Simulation summary

According to DFT (r2SCAN), Zr2PdGa (Amm2) has a 44 component of the elastic stiffness tensor in Voigt notation of 26.3 GPa, a 55 component of the elastic stiffness tensor in Voigt notation of 67.6 GPa and a 66 component of the elastic stiffness tensor in Voigt notation of 87.7 GPa. According to r2SCAN+U, NiPt(BO3)2 (R-3) has a closest B–O contact distance of 1.37 angstrom, a closest Pt–O contact distance of 2.02 angstrom and a closest Ni–O contact distance of 2.07 angstrom. At the DFT (r2SCAN) level, Ta3Mo on an a-Al2O3 substrate (remark: a learned potential made the glass) shows a vacuum work function of the separated metal slab of 3.91 eV and a work of separation with slabs frozen at the interface geometry of 2.74 J/m². At the DFT (r2SCAN) level, CrMnGaC (P-6m2) shows an average volume per atom of 11.7 A^3/atom. According to DFT (r2SCAN), CaMg11Al (C2/m) has a ρλ along the worst axis of 18.6 ×10⁻¹⁶ Ω m². At the HSE06 + SOC level, holes in K2NiF4-type Sr2SnO4 (I4/mmm) shows a thermopower S with 1e+18 carriers/cm³ at 300 K of 637 μV/K, a thermopower S with 1e+19 carriers/cm³ at 300 K of 440 μV/K, a thermopower S with 1e+20 carriers/cm³ at 300 K of 247 μV/K and a thermopower S with 1e+21 carriers/cm³ at 300 K of 83 μV/K. According to DFT (r2SCAN), orthorhombic BaAgO2 (Cmcm) has an unscreened free-electron (Drude) plasma energy of 3.19 eV, a minimum Drude plasma frequency over polarization directions of 0.24 eV, an energy of the lowest-lying plasmon of 2.64 eV, an interband transition threshold of 2.94 eV, an optical transparency window width ΔE above the plasmon of 0.30 eV and a total solar absorptance of an opaque surface of 63 %. According to DFT (PBEsol), rhombohedral TiNi2Si3 (R3m) (P = 4.5 GPa) has a density of states within about 0.2 eV of the Fermi energy of 0.283 states/eV per atom. At the DFT (r2SCAN) level, tetragonal MgRh2IrB (P4/mmm) shows an asymmetry parameter of the electric field gradient at B of 0.00. According to hybrid DFT (HSE06), α-Mg4B2S6O25 has a computed smallest valence-to-conduction band separation at the same k-point of 8.22 eV and a computed Eg^SOC of 8.22 eV. At the DFT (r2SCAN) level, tetragonal BaLaIn (P4/nmm) shows a 11 component of the elastic stiffness tensor in Voigt notation of 31.2 GPa, a 12 component of the elastic stiffness tensor in Voigt notation of 24.4 GPa, a 13 component of the elastic stiffness tensor in Voigt notation of 14.9 GPa, a 33 component of the elastic stiffness tensor in Voigt notation of 29.7 GPa, a 44 component of the elastic stiffness tensor in Voigt notation of 10.7 GPa and a 66 component of the elastic stiffness tensor in Voigt notation of 19.5 GPa. At the SCAN+rVV10 level, monoclinic In2S2Te (Cc) shows a hole effective mass (harmonic mean over directions) of 0.543 m₀. At the DFT (r2SCAN) level, rhombohedral K2Zr(NH2)6 (R-3c) shows a Vzz(K) of 0.86 ×10²¹ V/m², an asymmetry parameter of the electric field gradient at K of 0.00, a magnitude of CQ(K) of 1.26 MHz, a highest zero-field quadrupole resonance frequency of the K nuclei of 0.629 MHz, a Vzz(Zr) of 1.26 ×10²¹ V/m² and an asymmetry parameter of the electric field gradient at Zr of 0.00. According to DFT (r2SCAN), monoclinic Y3Pd2Ga4 (C2/m) has an energy width ΔE of the hyperbolic window of 0.00 eV and an average interband ε₂ between 800 and 2500 nm of 36. According to hybrid DFT (HSE06), substitutional N on the Ge site at the GaAs/Ge(001) interface (areal density 1.55 × 10¹⁴ cm⁻²) has an E_seg (from bulk Ge) of -0.40 eV. At the DFT (r2SCAN) level, hexagonal SrZnOSe (P63mc) shows a largest linear electro-optic coefficient of 2.93 pm/V, a largest EO figure of merit n³r of 24.6 pm/V and a maximum electro-optic figure of merit n³r/ε (ε along the field) of 2.63 pm/V. According to DFT (r2SCAN), Sc2Mn2C3 (C2/m) has a mean combined spin moment of each Mn atom and the polarization it induces of 1.78 Bohr magnetons. According to TM, a (110) film of TiNbO4 (thickness ≈ 7 Å, indexed as {100} in the underlying tetragonal cell) has a density of states within about 0.2 eV of the Fermi energy of 0.280 states/eV per atom. At the DFT (r2SCAN) level, trigonal Au4Ga3Sb3 (P3m1) (remark: metallic, and in good metals electrons carry most of the heat) shows a bulk/shear modulus ratio of 7.52, a longitudinal sound velocity of 3.13 km/s, a vt of 1.05 km/s, a mean sound speed of 1.20 km/s, a Debye temperature of 127 K and a minimum lattice thermal conductivity κ_min of 0.37 W/m-K. According to DFT (r2SCAN), hexagonal Sc3PtZn3Si2 (P-62m) has an average Bader charge of Sc of 1.57 e, an average Bader charge of Pt of -1.74 e, an average Bader charge of Zn of 0.01 e and an average Bader charge of Si of -1.50 e. According to r2SCAN+rVV10, the P4/nmm WO3(001)/P42/nmc HfO2(001) interface has an interfacial work of separation of 0.637 J/m², a shortest interatomic distance across the interface of 2.45 angstrom and an interfacial dipole of -1.21 eV. According to DFT (r2SCAN), rhombohedral Y3MgRh8 (R3m) has a real permittivity ε′ at 633 nm of -14 and an imaginary permittivity ε″ at 633 nm of 26. At the r2SCAN + SOC level, monoclinic AgSnVO5 (C2/c) (remark: The undoped crystal's own electrons and holes change the coefficient by 10 μV/K or more up to 10¹⁸ per cm³ at 900 K, and the second set's often at heavier doping and lower temperature too. Those values hang on the gap, and on giving electrons and holes the same relaxation time. r2SCAN usually makes a gap too narrow. HSE06 gives these bands a gap of 2.76 eV; The holes are so heavy that they may hop rather than move in bands, which the calculation assumes) shows an intrinsic thermopower along the most conductive direction at 900 K of -704 μV/K, an intrinsic Seebeck coefficient along the second most conductive axis at 900 K of -882 μV/K and an intrinsic S at T = 900 K along the principal axis with the smallest σ of -700 μV/K. According to r2SCAN+rVV10, PbInBr3 (P21/m) has a square root of the a-axis mean-square displacement of Pb at 298 K of 0.158 angstrom, a Pb rms displacement from equilibrium along b, ⟨u_b²⟩^(1/2), at 298 K of 0.136 angstrom, a u_rms,∥c(Pb, 298 K) of 0.196 angstrom, a square root of the a-axis mean-square displacement of In at 298 K of 0.207 angstrom, an In rms displacement from equilibrium along b, ⟨u_b²⟩^(1/2), at 298 K of 0.205 angstrom and a u_rms,∥c(In, 298 K) of 0.245 angstrom.